First-principles data

Compound & Space group & Case & Method & Remark & Result \\
\hline
AlAsSZn & R3m & - & mBEEF & doubtful: the cell isn't fully relaxed & cell volume per atom 21.6 Å^3/atom \\
amorphous Al70Si14Hf9La7 oxynitride with 16% N & - & - & r2SCAN+rVV10 & a learned potential made the glass & density 4.09 g cm⁻³ \\
lithium thallium rhenium chloride LiTlReCl$_{6}$ & P$\bar{3}$1c & - & r2SCAN+rVV10 & - & net magnetic moment μ 0.00 Bohr magnetons per atom \\
Cd4MgO5 & I4/m & - & r²SCAN & - & cell volume per atom 12.5 Å^3/atom \\
CoPd2Te2 & Ibam & - & r²SCAN & - & Co 3d projected DOS at the Fermi level (states/eV per Co atom) 0.70; Pd 4d projected DOS at the Fermi level (states/eV per Pd atom) 0.24; Te 5s projected DOS at the Fermi level (states/eV per Te atom) 0.033; Te 5p projected DOS at the Fermi level (states/eV per Te atom) 0.29 \\
ytterbium manganese silicide YbMnSi & Pnma & - & r²SCAN & - & elastic constant C$_{44}$ 72.0 GPa; elastic constant C$_{55}$ 47.9 GPa; elastic constant C$_{66}$ 63.8 GPa \\
Mg2GeS4 & I-42m & - & r²SCAN & - & electron mass m* in the basal (ab) plane 0.99 mₑ; m$_{e}$*[001] 0.67 mₑ \\
zinc-blende AlAs & F$\bar{4}$3m & interstitial Li diffusion, q=+1 & r²SCAN & - & ΔE$_{m}$ for 3D migration 0.69 eV \\